Calculated properties

Compound, Space group, Functional, Bulk modulus [GPa]
HfVWSi₆, Fmm2, DFT (PBEsol), 180